Calculated properties

Q: What does r2SCAN give for IrBa2O5 (Pnma) (calculated at 600 K)?
A: The cubic force at classical thermal amplitudes (% of harmonic) is 25, the four-phonon scattering as a percentage of all scattering of heat-carrying phonons is 19 and the off-diagonal contribution to lattice thermal conductivity in percent is 42.

Task: estimate the r2SCAN result for boron subarsenide (B6As) (calculated at 600 K).
Answer: cubic force at classical thermal amplitudes (% of harmonic) 17, four-phonon scattering as a percentage of all scattering of heat-carrying phonons 3 and off-diagonal contribution to lattice thermal conductivity in percent 1

Q: What does r2SCAN give for Ru2Ba5O10 (C2221) (calculated at 300 K)?
A: The cubic force at classical thermal amplitudes (% of harmonic) is 18, the four-phonon scattering as a percentage of all scattering of heat-carrying phonons is 10 and the off-diagonal contribution to lattice thermal conductivity in percent is 31.

Q: What does r2SCAN give for scheelite-type yttrium orthovanadate (calculated at 300 K)?
A: The cubic force at classical thermal amplitudes (% of harmonic) is 14, the four-phonon scattering as a percentage of all scattering of heat-carrying phonons is 3 and the off-diagonal contribution to lattice thermal conductivity in percent is 6.

Task: estimate the r2SCAN+rVV10 result for GeSi2Se6 (C2/c) (at 300 K).
Answer: cubic force at classical thermal amplitudes (% of harmonic) 17, four-phonon scattering as a percentage of all scattering of heat-carrying phonons 13 and off-diagonal contribution to lattice thermal conductivity in percent 8

Task: estimate the r2SCAN result for Tl3BO3 (P63/m) (at 300 K).
Answer: cubic force at classical thermal amplitudes (% of harmonic) 18

Q: What does r2SCAN give for YBaGe4N7 (P63mc) (calculated at 300 K)?
A: The cubic force at classical thermal amplitudes (% of harmonic) is 14, the four-phonon scattering as a percentage of all scattering of heat-carrying phonons is 11 and the off-diagonal contribution to lattice thermal conductivity in percent is 4.

Q: What does r2SCAN give for SrY2S4 (Pnma) (at 600 K)?
A: The cubic force at classical thermal amplitudes (% of harmonic) is 25, the four-phonon scattering as a percentage of all scattering of heat-carrying phonons is 18 and the off-diagonal contribution to lattice thermal conductivity in percent is 23.

Task: estimate the r2SCAN result for Sr6BP5O20 (I-4c2) (calculated at 300 K).
Answer: cubic force at classical thermal amplitudes (% of harmonic) 13 and off-diagonal contribution to lattice thermal conductivity in percent 70

Task: estimate the r2SCAN+U result for orthorhombic Nb2Ni4O9 (Pbcn) (calculated at 600 K).
Answer: cubic force at classical thermal amplitudes (% of harmonic) 22, four-phonon scattering as a percentage of all scattering of heat-carrying phonons 8 and off-diagonal contribution to lattice thermal conductivity in percent 29

Q: What does r2SCAN give for ZnCN2 (I-42d) (at 300 K)?
A: The cubic force at classical thermal amplitudes (% of harmonic) is 16, the four-phonon scattering as a percentage of all scattering of heat-carrying phonons is 31 and the off-diagonal contribution to lattice thermal conductivity in percent is 7.

Q: What does r2SCAN+U give for BaCaVO9P2 (P21/c) (calculated at 600 K)?
A: The cubic force at classical thermal amplitudes (% of harmonic) is 20, the four-phonon scattering as a percentage of all scattering of heat-carrying phonons is 16 and the off-diagonal contribution to lattice thermal conductivity in percent is 57.

Task: estimate the r2SCAN+rVV10 result for BaS2 (C2/c) (at 300 K).
Answer: cubic force at classical thermal amplitudes (% of harmonic) 24, four-phonon scattering as a percentage of all scattering of heat-carrying phonons 10 and off-diagonal contribution to lattice thermal conductivity in percent 3

Task: estimate the r2SCAN result for Sn2Ca6NH (Fm-3m) (calculated at 600 K).
Answer: cubic force at classical thermal amplitudes (% of harmonic) 22, four-phonon scattering as a percentage of all scattering of heat-carrying phonons 22 and off-diagonal contribution to lattice thermal conductivity in percent 13

Q: What does r2SCAN+rVV10 give for NbBr4 (C2/m) (at 600 K)?
A: The cubic force at classical thermal amplitudes (% of harmonic) is 25, the four-phonon scattering as a percentage of all scattering of heat-carrying phonons is 28 and the off-diagonal contribution to lattice thermal conductivity in percent is 14.

Q: What does r2SCAN give for CsSb(PO4)2 (P-3) (at 300 K)?
A: The cubic force at classical thermal amplitudes (% of harmonic) is 13, the four-phonon scattering as a percentage of all scattering of heat-carrying phonons is 17 and the off-diagonal contribution to lattice thermal conductivity in percent is 7.